crystal  space group  system  theory  result
triclinic CdFe2PaO6  P1  -  r2SCAN+U  net spin moment (with spin-orbit coupling) 1.00 μB per formula unit
monoclinic TiMoSe4  Cm  -  HSE06+D3(BJ)  formation energy -0.87 eV/atom
YV0.25As0.75O4  I4_1/amd  randomly substituted solid solution  r²SCAN  volume 13.2 Å³/atom
pyrite FeS2  Pa-3  (110) surface, ending in S over Fe2S2  r²SCAN  outer atoms move out from slab middle (S) -0.12 Å
monoclinic LiAg3Ir2O6  C2/m  -  r²SCAN  Curie temperature 267 K; mean field temperature 430 K; Curie Weiss temperature 430 K; magnon bandwidth 458 meV
rhombohedral BaRh2Ga  R-3m  -  r²SCAN  mean Bader basin volume (Ba) 29.6 Å³; mean Bader basin volume (Rh) 23.1 Å³; mean Bader basin volume (Ga) 19.2 Å³
Ac2HfN2Te2  I4/mmm  -  mBEEF  hole mass (harmonic mean over directions) 0.352 m_e; median energy of the optical transitions 5.209 eV
hexagonal WH  P6_3/mmc  -4.5% (0001) biaxial strain, out-of-plane dimension fixed  TASK  density of states within about 0.2 eV of the Fermi level 0.307 states/eV per atom; mean Fermi velocity 5.576 10⁵ m/s